Calculated properties

According to LDA, hexagonal perovskite Ba3MgO9Sb2 has a formation energy of -2.63 eV per atom.
According to r²SCAN, Y3Pd12Ag (space group P4/mmm) has a permittivity at 633 nm (ε1) of 7.5 and a permittivity at 633 nm (ε2) of 15.
According to r²SCAN, Au4Ca3Y (space group Im-3m) has a shear modulus of 24.7 GPa, a Young's modulus of 66.0 GPa, a Poisson ratio of 0.34, a density of 8.93 g/cm³, a hydrostatic bulk modulus of 66.7 GPa and a universal anisotropy index of 0.06.
According to r²SCAN, C3Ga2Ti5 (space group R-3m) has a permittivity at 633 nm (ε1) of 4.6 and a permittivity at 633 nm (ε2) of 22.
At the r²SCAN level, K2Pd(CN)4 (space group P21/c) shows an elastic constant (C11) of 17.6 GPa, an elastic constant (C12) of 15.8 GPa, an elastic constant (C13) of 10.3 GPa, an elastic constant (C22) of 38.5 GPa, an elastic constant (C23) of 14.9 GPa and an elastic constant (C33) of 17.2 GPa.
At the r²SCAN+SOC level, holes in ClCs3O (space group Pnma) (remark: The holes are so heavy that they may hop rather than move in bands, which the calculation assumes) shows a Seebeck coefficient at 600 K (doping 1e+18 per cm³) of 840 μV/K, a Seebeck coefficient at 600 K (doping 1e+19 per cm³) of 641 μV/K, a Seebeck coefficient at 600 K (doping 1e+20 per cm³) of 443 μV/K and a Seebeck coefficient at 600 K (doping 1e+21 per cm³) of 245 μV/K.
At the r²SCAN+rVV10 level, C14H8Ag2N8 (space group P-1) shows an electron effective mass of 1.60 electron masses.
At the r²SCAN level, MnPrSi (space group P4/nmm) shows a mean Bader charge (Pr) of 1.21 e, a mean Bader charge (Mn) of 0.37 e and a mean Bader charge (Si) of -1.57 e.
At the r²SCAN level, CaMgSn (space group P4/nmm) shows a lattice constant a of 4.624 Å, a lattice constant c of 7.709 Å, a density of 3.689 g/cm³, a mean distance to the nearest neighbour of 3.054 Å and a mean distance from Sn to its 9 nearest neighbours of 3.168 Å.
According to rVV10, a neutral As interstitial in AsS (space group P212121) (32-atom cell) has a largest shift of a host atom of 1.222 Å.
According to r²SCAN shifted to the HSE06 gap, Ag5O4Si (space group Pnnm) has a calculated onset above band gap of 0.54 eV, an onset of direct absorption at 10 per μm of 2.40 eV, a direct absorption at 589 nm of 2.1 per μm and an efficiency of an ideal solar cell 0.5 μm thick by direct absorption of 16.9 %.
At the r²SCAN level, CoPt5 (space group C2/m) shows a magnetic moment of 0.67 μB per atom.
At the r²SCAN level, C10Eu (space group Im-3) shows a mean Bader charge (Eu) of 1.42 e and a mean Bader charge (C) of -0.14 e.
According to r²SCAN, SrAg(SO4)2 (space group P-1) has a vibrational free energy (50 K) of 85 meV/atom, a vibrational free energy (100 K) of 83 meV/atom, a vibrational free energy (200 K) of 71 meV/atom, a vibrational free energy (298 K) of 53 meV/atom, a vibrational free energy (600 K) of -36 meV/atom and a vibrational free energy (1000 K) of -205 meV/atom.
At the r²SCAN level, Ag3F6Zn (space group P21/c) shows an isochoric specific heat at 298 K of 0.454 J/(g K).
According to r²SCAN+rVV10, amorphous zirconium barium oxynitride (Ba/(Zr+Ba) = 0.25, N/(N+O) = 0.13) (remark: a learned potential made the glass) has a Cahill-Pohl minimum thermal conductivity at 300 K of 0.84 W/(m K), a Cahill-Pohl minimum thermal conductivity at high temperature of 0.92 W/(m K), a longitudinal speed of sound of 4.90 km/s and a transverse speed of sound of 2.59 km/s.